First-principles data

r²SCAN gives interstitial N in amorphous Y2O3 (mean over sites, Fermi level at the valence band's top, against N2 molecules) (remark: the same calculation in HSE06 failed its lab check; a learned potential made the glass) a formation energy of the defect with charge +1 of 1.91 eV, a formation energy of the defect with charge 0 of 3.13 eV, a formation energy of the defect with charge -1 of 4.74 eV, a formation energy of the defect with charge -2 of 7.25 eV and a formation energy of the defect with charge -3 of 9.15 eV.